Computed values

PuO2H2Cl [P2_1/m] was studied in DFT-r2SCAN, where its unit cell volume (12 atoms) equals 151.8 Å³.
Within HSEsol+SOC, Sn2GePb5 [Cmm2] is found to have a conventional cell volume (Z = 2) of 579.4 Å³.